Calculations on ZrMoSi4C6 in Pmm2 with r2SCAN+rVV10 yield a D(E) averaged from about 0.4 eV below to about 0.4 eV above EF of 0.180 states/eV per atom.